GeSi$_{2}$Sn in P3m1, No. 156 by DFT-PBEsol → volume of the unit cell 95.54 Å³, number of formula units Z 1
Mg$_{5}$S$_{4}$Se in I4/mmm, No. 139 by BEEF-vdW → volume of the unit cell 371.7 Å³, number of formula units Z 2, volume per atom 18.59 Å³
ordered K$_{0.5}$Rb$_{0.5}$F$_{2}$ in Cmmm, No. 65 by DFT-r2SCAN → volume of the unit cell (12 atoms) 210.8 Å³
FeGa$_{5}$Zr in P4/mmm, No. 123 by PET-OMat-S (machine-learned potential) → volume of the unit cell (Z = 1) 114.7 Å³, volume per atom 16.39 Å³
Ba$_{2}$O$_{6}$SnTi in Fm$\bar{3}$m, No. 225 by HSEsol → volume of the unit cell (Z = 4) 517.6 Å³
BSbGaAl2As5 in R3m by DFT-PBEsol → volume of the unit cell (hexagonal axes, 30 atoms) 673.5 Å³, volume per atom 22.45 Å³
ordered Al$_{0.25}$In$_{0.5}$Ga$_{0.25}$Te in I222, No. 23 by DFT-PBE → volume of the unit cell (16 atoms) 501.4 Å³
Ag16Al15SbSe24S8 in P1 by r²SCANh → volume of the unit cell 1530 Å³, number of atoms in the cell 64, volume per atom 23.91 Å³
Al$_{3}$GaN$_{3}$Sb in Cm, No. 8 by DFT (LDA) → volume of the unit cell 243.6 Å³, number of formula units Z 2
delafossite copper scandium oxide in R$\bar{3}$m, No. 166 by PET-MAD-S 1.6 (machine-learned potential) → volume of the unit cell (hexagonal axes, 12 atoms) 152.4 Å³
lithium bismuthate in R$\bar{3}$c, No. 167 by SevenNet-0 (machine-learned potential) → volume of the unit cell (hexagonal axes, 30 atoms) 380.6 Å³
tin sesquiselenide in P$\bar{3}$m1, No. 164 by rev-vdW-DF2 → volume of the unit cell (Z = 1) 131.8 Å³
palladium diantimonide in Pnnm, No. 58 by DFT-r2SCAN → volume of the unit cell (Z = 2) 143.5 Å³, volume per atom 23.92 Å³
UW4C4 in P4/m by DFT-r2SCAN → volume of the unit cell 221.0 Å³, number of atoms in the cell 18, volume per atom 12.28 Å³
potassium triborate in P2$_{1}$/c, No. 14 by HSEsol → volume of the unit cell 1290 Å³, number of formula units Z 12
cesium auride in Pm$\bar{3}$m, No. 221 by PBEsol+D3(BJ) → volume of the unit cell 65.95 Å³, number of atoms in the cell 2, volume per atom 32.98 Å³